Simulation summary

Crystal; Symmetry; Functional; r2SCAN-calculated gap including spin-orbit effects [eV]
Na3Sr3GaAs4; No. 186; r2SCAN + SOC; 0.77